[DFT (r2SCAN)] Pd6SiSb2 [P-62m]: mean Bader basin volume V_Bader of Pd = 16.8 Å^3, mean Bader basin volume V_Bader of Si = 10.2 Å^3, mean Bader basin volume V_Bader of Sb = 18.6 Å^3
[DFT (r2SCAN)] WRh2Pt [I4/mmm]: electric field gradient V_zz at Rh = -0.73 ×10²¹ V/m², Rh-site field-gradient asymmetry parameter = 0.00